DFT results

Calculations on Mg₂Zr₂NiPtZn₂ (P4̄m2) with r2SCAN yield a Vzz(Mg) of -0.09 ×10²¹ V/m², an EFG asymmetry parameter η at the Mg site of 0.37, an abs(CQ) for Mg of 0.415 MHz, a highest Mg NQR frequency of 0.121 MHz, a Vzz(Zr) of 1.60 ×10²¹ V/m² and an EFG asymmetry parameter η at the Zr site of 0.98. Calculations on Y3Sb2As (I4/mmm) with r2SCAN+rVV10 yield a PDOS(EF) of yttrium 4d orbitals per eV per atom of Y of 0.13, a PDOS(EF) of antimony 5s orbitals per eV per atom of Sb of 0.001, a PDOS(EF) of antimony 5p orbitals per eV per atom of Sb of 0.089, a PDOS(EF) of arsenic 4s orbitals per eV per atom of As of 0.00 and a PDOS(EF) of arsenic 4p orbitals per eV per atom of As of 0.055.